Task: estimate the r2SCAN result for RhNb3Se6 in P6_322.
Answer: volume of the conventional unit cell 398.4 Å³, number of formula units Z 2 and volume per atom 19.92 Å³